DFT results

HSE06 gives monoclinic thallium lead bromide (Tl2PbBr4) (C2/m) an average Tl-site bond length (7 nearest neighbors) of 3.459 angstrom.